Simulation summary

crystal  space group  method  result
AgRh3  Cmmm, orthorhombic  PBEsol  cell volume V 113.7 Å³; number of atoms in the cell 8; volume per atom 14.21 Å³
RbAsSe2  Cc  r²SCAN+rVV10  cell volume V 534.4 Å³; number of formula units Z 4
MgInGaTe4  I-4  HSE06  cell volume V (Z = 2) 476.1 Å³
CaGeN2  P212121  r2SCAN  cell volume V (16 atoms) 209.8 Å³
Hf2N3V  Immm, orthorhombic  HSE06  cell volume V 132.6 Å³; number of formula units Z 2; volume per atom 11.05 Å³
CdLi4N2  R-3m, rhombohedral  PBEsol  cell volume V (hexagonal axes) 228.5 Å³; number of atoms in the cell 21
Li2FeCoO4  I-4m2  PET-OMat-S (machine-learned potential)  cell volume V 144.0 Å³; number of formula units Z 2
O6SnTi2  P-31m, trigonal  MS1  cell volume V (Z = 1) 98.33 Å³; volume per atom 10.93 Å³
MoAg  Cmmm  r2SCAN  cell volume V 64.65 Å³; number of formula units Z 2
CK4O5  P-1, triclinic  r2SCAN  cell volume V (20 atoms) 367.4 Å³
FeGaMnW  P-42m, tetragonal  N12  cell volume V (Z = 4) 197.2 Å³
Ge2Si  C2/m  GFN1-xTB (tight binding)  cell volume V 282.3 Å³; number of formula units Z 4
IrTaTi2  P4/mmm, tetragonal  PET-MAD-S 1.6 (machine-learned potential)  cell volume V (4 atoms) 64.14 Å³
Hg4MgSe2Te3  I-4m2, tetragonal  r2SCAN  cell volume V 654.6 Å³; number of atoms in the cell 20
NbRu2Ti  P4/mmm, tetragonal  revPBE  cell volume V (4 atoms) 62.07 Å³
YIr2P  I41/amd  r2SCAN  cell volume V (Z = 8) 552.0 Å³
Ca2Cl5Na  Cmcm, orthorhombic  r²SCAN+rVV10  cell volume V 946.6 Å³; number of formula units Z 4
Al4PtRh3  Pmmm, orthorhombic  HSE06  cell volume V 107.4 Å³; number of atoms in the cell 8; volume per atom 13.42 Å³
BCsO11S3  P21/c, monoclinic  r2SCAN  cell volume V 986.2 Å³; number of atoms in the cell 64; volume per atom 15.41 Å³
D022 Pt3V  -  r²SCAN0  cell volume V (8 atoms) 118.8 Å³; volume per atom 14.85 Å³
Sr2Ca3Bi2Cu4O12  I4/mmm  r2SCAN  cell volume V 621.0 Å³; number of formula units Z 2
Be5Zr  P6/mmm, hexagonal  PBEsol  cell volume V (Z = 1) 61.42 Å³
AlF6Sr  Fm-3m, cubic  WC  cell volume V (32 atoms) 596.7 Å³
OS2Tm2  P21/c, monoclinic  r²SCAN+rVV10  cell volume V (20 atoms) 361.8 Å³
MoNbP3Ta  Cm, monoclinic  PET-MAD-S 1.6 (machine-learned potential)  cell volume V (Z = 2) 183.9 Å³
A15 IrV3  -  r²SCAN+SOC  cell volume V 107.5 Å³; number of atoms in the cell 8
AsCoPd  F-43m, cubic  LDA  cell volume V (12 atoms) 169.5 Å³
Al8Fe3Ni4  Pm-3m, cubic  r2SCAN  cell volume V 187.2 Å³; number of atoms in the cell 15
F6GaKTl2  Fm-3m, cubic  HSE06  cell volume V (Z = 4) 704.6 Å³; volume per atom 17.61 Å³
AlGaS2Se  Cm, monoclinic  r²SCAN+rVV10  cell volume V (Z = 2) 225.7 Å³; volume per atom 22.57 Å³
MnPRb  P4/nmm, tetragonal  r²SCAN+rVV10  cell volume V 144.3 Å³; number of formula units Z 2
GaIn5P5Sb  P3m1, trigonal  PBE  cell volume V (12 atoms) 328.0 Å³; volume per atom 27.33 Å³